First-principles data

According to r2SCAN, Cs4 F6 Rb1 [R-3c] has a VBM offset between the two spin channels of 0.29 eV and an absolute difference between majority- and minority-spin CBM energies of 6.67 eV.